Simulation summary

| Formula | Space group | Theory | Remark | Formation enthalpy [eV per atom] | experimental value |
|---|---|---|---|---|---|
| La2Ni3ZnSb4 | P-4m2 | PET-OMat-S (machine-learned potential) | - | -0.6 | - |
| BaTh2ZnP4 | No. 63 | r2SCAN+rVV10 | - | -1.4 | - |
| Li2NbVS4 | P-6m2 | TM | doubtful: the cell isn't fully relaxed | -1.4 | - |
| Cd3Pt4Ag | No. 139 | GGA-PBEsol | - | -0.2 | - |
| Tl2YInBr6 | No. 146 | r2SCAN+rVV10 | - | -1.4 | - |
| YNbO4 | No. 141 | HSE | - | -3.3 | - |
| Ba3RuFe2O9 | No. 164 | OFR2 | doubtful: it includes the strain energy of another functional's geometry | -2.0 | - |
| FrMgSb | No. 129 | r²SCAN | - | -0.7 | - |
| Na2H4ScO4Cl | No. 129 | GGA-PBEsol | - | -1.8 | - |
| Y3CoIn3Sn2 | No. 189 | r²SCAN | - | -0.6 | - |
| K4NaPa3Se8 | R-3m | r2SCAN+rVV10 | - | -1.6 | - |
| Li2MnSiSe4 | No. 121 | GGA-PBEsol | - | -0.7 | - |
| zinc-blende LiI | - | r2SCAN+rVV10 | - | -1.4 | LiI (Fm-3m): formation enthalpy -64.8 kcal/mol (single crystal, 298 K) |
| La2ScMg | No. 99 | r²SCAN | - | 0.0 | - |
| ordered Sn0.375Ge0.625 | No. 215 | r²SCAN | - | 0.0 | - |
| Ni4AgIn | No. 65 | rev-vdW-DF2 | - | 0.0 | - |
| C3H14FGe2InN2O7 | P-1 | r2SCAN+rVV10 | - | -0.9 | - |
| Cs4YI7 | No. 12 | r2SCAN+rVV10 | - | -1.7 | - |
| Sc2SbTe | No. 194 | r²SCAN | - | -1.3 | - |
| CaCuN | P42/mmc | r²SCAN | - | -0.7 | - |
| LuHCl | No. 166 | r2SCAN+rVV10 | - | -1.6 | - |
| LaGe3 | No. 63 | r²SCAN | - | -0.5 | - |
| La4Ga2O9 | P21/c | r²SCAN | - | -3.2 | - |
| Bi2RuTiO6 | R-3m | GGA-PBEsol | - | -1.5 | - |